DFT results

crystal & symmetry & case & theory & average volume per atom [Å^3/atom] \\
\hline
rhombohedral sodium azide (NaN3) & R-3m & biaxial ε∥ = +0.8%, (0001) plane & PBEsol & 15 \\
orthorhombic BaIn2 & Imma & - & r2SCAN & 33 \\